r2SCAN gives Au3SnSb2 (I4/mmm, #139) an abs. cross section per particle volume (small sphere in water, 400–700 nm) of 7.1 μm²/μm³ and an abs. cross section per particle volume (small sphere in water, 700–1350 nm) of 1.6 μm²/μm³.
r2SCAN gives Mg2Ag3Ga2 (C2/m, #12) an abs. cross section per particle volume (small sphere in water, 400–700 nm) of 12 μm²/μm³ and an abs. cross section per particle volume (small sphere in water, 700–1350 nm) of 4.8 μm²/μm³.
r2SCAN gives Nb2PdAu (P4/mmm, #123) an abs. cross section per particle volume (small sphere in water, 400–700 nm) of 16 μm²/μm³ and an abs. cross section per particle volume (small sphere in water, 700–1350 nm) of 3.9 μm²/μm³.
r2SCAN gives HgPu2O2 (I4/mmm, #139) an abs. cross section per particle volume (small sphere in water, 400–700 nm) of 35 μm²/μm³ and an abs. cross section per particle volume (small sphere in water, 700–1350 nm) of 7.9 μm²/μm³.
r2SCAN gives Y3RuAl3 (C2/m, #12) an abs. cross section per particle volume (small sphere in water, 400–700 nm) of 20 μm²/μm³ and an abs. cross section per particle volume (small sphere in water, 700–1350 nm) of 5.9 μm²/μm³.
r2SCAN predicts that Mn3Ir (Pmmn, #59) has an abs. cross section per particle volume (small sphere in water, 400–700 nm) of 12 μm²/μm³ and an abs. cross section per particle volume (small sphere in water, 700–1350 nm) of 4.6 μm²/μm³.
r2SCAN gives V3Au2 (I4/mmm, #139) an abs. cross section per particle volume (small sphere in water, 400–700 nm) of 11 μm²/μm³ and an abs. cross section per particle volume (small sphere in water, 700–1350 nm) of 4.0 μm²/μm³.
r2SCAN predicts that Ca5PdAu4 (P4/mmm) has an abs. cross section per particle volume (small sphere in water, 400–700 nm) of 40 μm²/μm³ and an abs. cross section per particle volume (small sphere in water, 700–1350 nm) of 5.8 μm²/μm³.
r2SCAN gives Mg6Sn2N (Fm-3m, #225) an abs. cross section per particle volume (small sphere in water, 400–700 nm) of 9.8 μm²/μm³ and an abs. cross section per particle volume (small sphere in water, 700–1350 nm) of 3.7 μm²/μm³.
r2SCAN gives SrPt2AlSi (P4/nmm) an abs. cross section per particle volume (small sphere in water, 400–700 nm) of 33 μm²/μm³ and an abs. cross section per particle volume (small sphere in water, 700–1350 nm) of 5.2 μm²/μm³.
r2SCAN gives Ba2CuAl (Amm2) an abs. cross section per particle volume (small sphere in water, 400–700 nm) of 24 μm²/μm³ and an abs. cross section per particle volume (small sphere in water, 700–1350 nm) of 6.2 μm²/μm³.
r2SCAN gives CaPd3Bi (Imma) an abs. cross section per particle volume (small sphere in water, 400–700 nm) of 21 μm²/μm³ and an abs. cross section per particle volume (small sphere in water, 700–1350 nm) of 5.4 μm²/μm³.
r2SCAN predicts that Sr3Pt2P4 (C2/m, #12) has an abs. cross section per particle volume (small sphere in water, 400–700 nm) of 12 μm²/μm³ and an abs. cross section per particle volume (small sphere in water, 700–1350 nm) of 7.7 μm²/μm³.
r2SCAN gives Sr4Ag (Pm-3m) an abs. cross section per particle volume (small sphere in water, 400–700 nm) of 70 μm²/μm³ and an abs. cross section per particle volume (small sphere in water, 700–1350 nm) of 7.5 μm²/μm³.
r2SCAN predicts that Ti2IrGa (F-43m, #216) has an abs. cross section per particle volume (small sphere in water, 400–700 nm) of 8.3 μm²/μm³ and an abs. cross section per particle volume (small sphere in water, 700–1350 nm) of 1.0 μm²/μm³.
r2SCAN+rVV10 gives AgCu2Se2 (P-3m1, #164) an abs. cross section per particle volume (small sphere in water, 400–700 nm) of 6.9 μm²/μm³ and an abs. cross section per particle volume (small sphere in water, 700–1350 nm) of 20 μm²/μm³.
r2SCAN predicts that BaCaAu10 (Pmmm) has an abs. cross section per particle volume (small sphere in water, 400–700 nm) of 28 μm²/μm³ and an abs. cross section per particle volume (small sphere in water, 700–1350 nm) of 6.4 μm²/μm³.
r2SCAN predicts that RuCuP (Pmn2_1, #31) has an abs. cross section per particle volume (small sphere in water, 400–700 nm) of 16 μm²/μm³ and an abs. cross section per particle volume (small sphere in water, 700–1350 nm) of 6.1 μm²/μm³.
r2SCAN gives Pd5B (Cm) an abs. cross section per particle volume (small sphere in water, 400–700 nm) of 18 μm²/μm³ and an abs. cross section per particle volume (small sphere in water, 700–1350 nm) of 3.9 μm²/μm³.
r2SCAN predicts that HfTi3In2C2 (P3m1, #156) has an abs. cross section per particle volume (small sphere in water, 400–700 nm) of 14 μm²/μm³ and an abs. cross section per particle volume (small sphere in water, 700–1350 nm) of 5.1 μm²/μm³.
r2SCAN predicts that L12 CoNi3 (Pm-3m) has an abs. cross section per particle volume (small sphere in water, 400–700 nm) of 13 μm²/μm³ and an abs. cross section per particle volume (small sphere in water, 700–1350 nm) of 3.2 μm²/μm³.
r2SCAN predicts that LaMg2Ga6 (Immm, #71) has an abs. cross section per particle volume (small sphere in water, 400–700 nm) of 9.6 μm²/μm³ and an abs. cross section per particle volume (small sphere in water, 700–1350 nm) of 3.3 μm²/μm³.
r2SCAN gives SrMg2Cu2 (C2/m, #12) an abs. cross section per particle volume (small sphere in water, 400–700 nm) of 33 μm²/μm³ and an abs. cross section per particle volume (small sphere in water, 700–1350 nm) of 3.4 μm²/μm³.
r2SCAN gives AuGaGe (P6_3mc, #186) an abs. cross section per particle volume (small sphere in water, 400–700 nm) of 11 μm²/μm³ and an abs. cross section per particle volume (small sphere in water, 700–1350 nm) of 6.8 μm²/μm³.
r2SCAN predicts that Y6As3PSe2 (C2/m) has an abs. cross section per particle volume (small sphere in water, 400–700 nm) of 8.5 μm²/μm³ and an abs. cross section per particle volume (small sphere in water, 700–1350 nm) of 18 μm²/μm³.
r2SCAN gives LaRhPt2 (R-3m) an abs. cross section per particle volume (small sphere in water, 400–700 nm) of 13 μm²/μm³ and an abs. cross section per particle volume (small sphere in water, 700–1350 nm) of 3.6 μm²/μm³.
r2SCAN predicts that La6Mg5Ga (Cmmm, #65) has an abs. cross section per particle volume (small sphere in water, 400–700 nm) of 18 μm²/μm³ and an abs. cross section per particle volume (small sphere in water, 700–1350 nm) of 4.6 μm²/μm³.
r2SCAN predicts that MnNiRh2 (P4/mmm, #123) has an abs. cross section per particle volume (small sphere in water, 400–700 nm) of 11 μm²/μm³ and an abs. cross section per particle volume (small sphere in water, 700–1350 nm) of 2.7 μm²/μm³.
r2SCAN predicts that NiCo2S4 (Fd-3m, #227) has an abs. cross section per particle volume (small sphere in water, 400–700 nm) of 17 μm²/μm³ and an abs. cross section per particle volume (small sphere in water, 700–1350 nm) of 6.5 μm²/μm³.
r2SCAN gives IrPd2Zn4 (I4/mmm, #139) an abs. cross section per particle volume (small sphere in water, 400–700 nm) of 19 μm²/μm³ and an abs. cross section per particle volume (small sphere in water, 700–1350 nm) of 6.5 μm²/μm³.
r2SCAN gives LaNiP2 (I-4m2, #119) an abs. cross section per particle volume (small sphere in water, 400–700 nm) of 14 μm²/μm³ and an abs. cross section per particle volume (small sphere in water, 700–1350 nm) of 10 μm²/μm³.
r2SCAN predicts that Ca6Au5Ga (Immm, #71) has an abs. cross section per particle volume (small sphere in water, 400–700 nm) of 42 μm²/μm³ and an abs. cross section per particle volume (small sphere in water, 700–1350 nm) of 2.9 μm²/μm³.